DFT results

According to r2SCAN, RbLiHgSe₂ (space group I4̄m2) has an E_f of -1.03 eV atom⁻¹.
At the MACE-MPA-0 (machine-learned potential) level, RbZnAs (space group P6̄m2) shows an E_f of -0.45 eV atom⁻¹.
According to r2SCAN+U, MnGa2WO8 (space group Cmmm) has an E_f of -2.06 eV atom⁻¹.
At the PBEsol level, B₂NP (space group P3m1) shows an E_f of -0.34 eV atom⁻¹.
According to r2SCAN, RaLa2FeS5 (space group I4/mcm) has an E_f of -2.07 eV atom⁻¹.
At the r2SCAN+D3(BJ) level, CdAu₂GeS₂Se₂ (space group C2) (remark: doubtful: it includes the strain energy of another functional's geometry) shows an E_f of -0.35 eV atom⁻¹.
According to r2SCAN0, KBH4 (space group P42/nmc) has an E_f of -0.46 eV atom⁻¹. As measured, KBH4 (Fm-3m) has a formation enthalpy of -54.7 kcal/mol, or -0.3953 eV/atom (298 K, solution calorimetry).
According to r2SCAN+U, Ca₂CdNpO₆ (space group R3) has an E_f of -2.85 eV atom⁻¹.
At the r2SCAN level, LaMgIr (space group Pnma) shows an E_f of -0.66 eV atom⁻¹.
At the r2SCAN level, Ti8VSn2 (space group Immm) shows an E_f of -0.18 eV atom⁻¹.
According to HSE06, InSn₂Sb₃ (space group Cm) (remark: doubtful: it includes the strain energy of another functional's geometry) has an E_f of 0.08 eV atom⁻¹.
According to vdW-DF2, Ti₂V₂C₃N (space group R3̄m) has an E_f of -0.90 eV atom⁻¹.
According to HSE06, ordered Mg₀.₂Cd₀.₈Se (space group I4̄) has an E_f of -0.90 eV atom⁻¹.
At the r2SCAN level, Mg₄Pt₂Ga₃ (space group C2/m) shows an E_f of -0.57 eV atom⁻¹.
At the PBEsol level, PbCdSnSe₃ (space group P3m1) shows an E_f of -0.48 eV atom⁻¹.
At the HSE06 level, SrNiZnAl2 (space group I4mm) shows an E_f of -0.31 eV atom⁻¹.